Within a fit to the RPA's screening (on r2SCAN's bands), Zn3AlPS3 (Amm2) is found to have an inverse screening length of 1.26 Å⁻¹.
Sr3As4 (Fdd2) was studied in a fit to the RPA's screening (on r2SCAN's bands), where its inverse screening length equals 1.17 Å⁻¹.